Task: estimate the r2SCAN result for Ag2IrMg8 (space group C2/m).
Answer: ε1 at 633 nm -8.5 and ε″(633 nm) 16

Task: estimate the r2SCAN result for SnZrHfN (space group P-6m2).
Answer: ε1 at 633 nm 2.6 and ε″(633 nm) 18

Q: What does r2SCAN give for Al7Sr2Ge (space group P4mm)?
A: The ε1 at 633 nm is 6.0 and the ε″(633 nm) is 29.

Task: estimate the r2SCAN result for PtAu2Ga2Sn2 (space group C2/m).
Answer: ε1 at 633 nm -11 and ε″(633 nm) 22

Task: estimate the r2SCAN result for Al2Ni (space group I4/mmm).
Answer: ε1 at 633 nm -1.4 and ε″(633 nm) 11

Q: What does r2SCAN give for Ni3La2Ge5 (space group Ibam)?
A: The ε1 at 633 nm is 2.1 and the ε″(633 nm) is 19.

Task: estimate the r2SCAN result for In8Sb (space group I4/mmm).
Answer: ε1 at 633 nm -37 and ε″(633 nm) 22

Q: What does r2SCAN give for Al4Ni2Sc3 (space group P-6)?
A: The ε1 at 633 nm is -1.7 and the ε″(633 nm) is 24.

Q: What does r2SCAN give for CoFeSc4 (space group P4/mmm)?
A: The ε1 at 633 nm is -3.0 and the ε″(633 nm) is 16.

Task: estimate the r2SCAN result for Ca2Rh5AlSi2 (space group P4/mbm).
Answer: ε1 at 633 nm 1.3 and ε″(633 nm) 19

Q: What does r2SCAN give for Cu9Mg2Yb (space group P6_3/mmc)?
A: The ε1 at 633 nm is -15 and the ε″(633 nm) is 8.6.

Q: What does r2SCAN give for Zn6Pt3Ba2 (space group P-62m)?
A: The ε1 at 633 nm is -9.7 and the ε″(633 nm) is 16.

Q: What does r2SCAN+rVV10 give for CuHTe (space group P-1)?
A: The ε1 at 633 nm is -0.49 and the ε″(633 nm) is 1.5.

Q: What does r2SCAN give for Fe2CoSi (space group Immm)?
A: The ε1 at 633 nm is 0.32 and the ε″(633 nm) is 17.

Task: estimate the r2SCAN result for Sn2InPt2RuY3 (space group Amm2).
Answer: ε1 at 633 nm 14 and ε″(633 nm) 16

Task: estimate the r2SCAN result for ZrNbCu2Sn4 (space group P4mm).
Answer: ε1 at 633 nm 6.5 and ε″(633 nm) 27

Task: estimate the r2SCAN result for Ti3CoPd2 (space group P4/mmm).
Answer: ε1 at 633 nm -0.14 and ε″(633 nm) 14

Q: What does r2SCAN give for HfRhSr2O6 (space group Fm-3m)?
A: The ε1 at 633 nm is 4.6 and the ε″(633 nm) is 0.30.

Q: What does r2SCAN give for Sc6Pt5Ga (space group P2/m)?
A: The ε1 at 633 nm is -5.4 and the ε″(633 nm) is 8.2.

Task: estimate the r2SCAN result for Y5AuGa2 (space group I4/mcm).
Answer: ε1 at 633 nm -7.6 and ε″(633 nm) 13

Q: What does r2SCAN give for cubic pyrochlore Re2Cd2O7?
A: The ε1 at 633 nm is 0.39 and the ε″(633 nm) is 2.7.

Q: What does r2SCAN give for GaMgSm (space group P-62m)?
A: The ε1 at 633 nm is -1.7 and the ε″(633 nm) is 28.

Task: estimate the r2SCAN result for Al2Cu3Mg (space group P4/mmm).
Answer: ε1 at 633 nm -15 and ε″(633 nm) 33

Q: What does r2SCAN give for Sc2ZrNi2 (space group P4/mbm)?
A: The ε1 at 633 nm is -0.54 and the ε″(633 nm) is 21.